First-principles data

| Formula | Space group | Functional | Result |
|---|---|---|---|
| Hf<sub>2</sub>ZrCoCu<sub>2</sub>Al<sub>3</sub> | Amm2 | DFT (r2SCAN) | Bader partial charge averaged over Hf sites 1.47 e; Bader partial charge averaged over Zr sites 1.47 e; Bader partial charge averaged over Co sites -3.29 e; Bader partial charge averaged over Cu sites -2.28 e; Bader partial charge averaged over Al sites 1.15 e |
| YFe6Sn6 | Immm | DFT (r2SCAN) | Bader partial charge averaged over Y sites 1.53 e; Bader partial charge averaged over Fe sites 0.01 e; Bader partial charge averaged over Sn sites -0.26 e |
| KPbTaSe<sub>4</sub> | P2<sub>1</sub>/m | r²SCAN+rVV10 | Bader partial charge averaged over K sites 0.84 e; Bader partial charge averaged over Pb sites 1.03 e; Bader partial charge averaged over Ta sites 1.81 e; Bader partial charge averaged over Se sites -0.92 e |
| Tl<sub>3</sub>(SO<sub>4</sub>)F | P-43m | DFT (r2SCAN) | Bader partial charge averaged over Tl sites 0.83 e; Bader partial charge averaged over S sites 4.03 e; Bader partial charge averaged over O sites -1.43 e; Bader partial charge averaged over F sites -0.82 e |
| Y<sub>3</sub>Ni<sub>3</sub>Cu | Cmcm | DFT (r2SCAN) | Bader partial charge averaged over Y sites 1.49 e; Bader partial charge averaged over Ni sites -1.26 e; Bader partial charge averaged over Cu sites -0.69 e |
| LaPSe | Pnma | r²SCAN+rVV10 | Bader partial charge averaged over La sites 1.77 e; Bader partial charge averaged over P sites -0.57 e; Bader partial charge averaged over Se sites -1.20 e |
| La<sub>2</sub>Pt<sub>4</sub>InAl<sub>3</sub> | P-4m2 | DFT (r2SCAN) | Bader partial charge averaged over La sites 1.66 e; Bader partial charge averaged over Pt sites -2.24 e; Bader partial charge averaged over In sites 0.38 e; Bader partial charge averaged over Al sites 1.76 e |
| Pb3ZrTi2O9 | Cm | DFT (r2SCAN) | Bader partial charge averaged over Pb sites 1.41 e; Bader partial charge averaged over Zr sites 2.62 e; Bader partial charge averaged over Ti sites 2.31 e; Bader partial charge averaged over O sites -1.28 e |
| Sc<sub>2</sub>GaAl | P4/mmm | DFT (r2SCAN) | Bader partial charge averaged over Sc sites 1.32 e; Bader partial charge averaged over Ga sites -1.41 e; Bader partial charge averaged over Al sites -1.24 e |
| Mg<sub>3</sub>In<sub>13</sub> | P4/mmm | DFT (r2SCAN) | Bader partial charge averaged over Mg sites 1.43 e; Bader partial charge averaged over In sites -0.33 e |
| BiIrBr<sub>6</sub> | C2 | r²SCAN+rVV10 | Bader partial charge averaged over Bi sites 1.50 e; Bader partial charge averaged over Ir sites 0.69 e; Bader partial charge averaged over Br sites -0.37 e |
| TaFe2B2 | I4/mmm | DFT (r2SCAN) | Bader partial charge averaged over Ta sites 1.60 e; Bader partial charge averaged over Fe sites 0.18 e; Bader partial charge averaged over B sites -0.98 e |
| NiPu<sub>2</sub>O<sub>8</sub> | C2/m | r²SCAN+U | Bader partial charge averaged over Ni sites 1.46 e; Bader partial charge averaged over Pu sites 2.78 e; Bader partial charge averaged over O sites -0.88 e |
| Ti<sub>6</sub>RhPt<sub>5</sub> | C2/m | DFT (r2SCAN) | Bader partial charge averaged over Ti sites 1.41 e; Bader partial charge averaged over Rh sites -1.10 e; Bader partial charge averaged over Pt sites -1.47 e |
| BaAu2S2 | I41/amd | r²SCAN+rVV10 | Bader partial charge averaged over Ba sites 1.51 e; Bader partial charge averaged over Au sites 0.05 e; Bader partial charge averaged over S sites -0.80 e |
| MoNi<sub>12</sub>Ga<sub>3</sub> | P4/mmm | DFT (r2SCAN) | Bader partial charge averaged over Mo sites 0.80 e; Bader partial charge averaged over Ni sites -0.18 e; Bader partial charge averaged over Ga sites 0.44 e |